Computed values

When Na2MnI5 (Cm) is calculated with r2SCAN+U+rVV10, the N(EF) including spin-orbit coupling is 0.23 per eV per atom.

We ran DFT-r2SCAN on Hf8Rh3Ag (P4/mmm) and found that its N(EF) including spin-orbit coupling is 0.60 per eV per atom.

When Cu2Au6Al (Fmmm) is calculated with DFT-r2SCAN, the N(EF) including spin-orbit coupling is 0.30 per eV per atom.

When Ba2Rh3PtSb4 (P-4m2) is calculated with DFT-r2SCAN, the N(EF) including spin-orbit coupling is 0.55 per eV per atom.

When Y3Au2In4 (C2/m) is calculated with DFT-r2SCAN, the N(EF) including spin-orbit coupling is 0.43 per eV per atom.

When Sr3Au4Zn4 (Immm) is calculated with DFT-r2SCAN, the N(EF) including spin-orbit coupling is 0.48 per eV per atom.

We ran DFT-r2SCAN on BaPtIn6 (P4/mmm) and found that its N(EF) including spin-orbit coupling is 0.31 per eV per atom.

We ran DFT-r2SCAN on Ti5TaC4 (C2/m) and found that its N(EF) including spin-orbit coupling is 0.40 per eV per atom and its atomization energy per atom with SOC is 6.94 eV atom⁻¹.

We ran DFT-r2SCAN on Ba2Pd6AlSn (C2/m) and found that its N(EF) including spin-orbit coupling is 0.34 per eV per atom.

When W4Mo4Cr (Fmmm) is calculated with DFT-r2SCAN, the N(EF) including spin-orbit coupling is 0.47 per eV per atom.

We ran DFT-r2SCAN on VWP2 (P-3m1) and found that its N(EF) including spin-orbit coupling is 0.48 per eV per atom and its atomization energy per atom with SOC is 5.40 eV atom⁻¹.

We ran DFT-r2SCAN on Sc4Cu2AuAl (R-3m) and found that its N(EF) including spin-orbit coupling is 0.59 per eV per atom.